| Formula | Symmetry | Theory | Bulk modulus [GPa] |
|---|---|---|---|
| tetragonal SnMgGd | I4/mmm, No. 139 | r2SCAN | 60 |